DFT results

| Formula | Symmetry | Method | Result |
|---|---|---|---|
| KCd2MoF8 | P2/m | r2SCAN+U | Mo–F nearest-neighbor distance 2.06 Å; Cd–F nearest-neighbor distance 2.21 Å; K–F nearest-neighbor distance 2.46 Å |
| Cl6 Mg1 Tl1 V1 | C2/c | r2SCAN+U+rVV10 | ΔEf -1.6 eV per atom |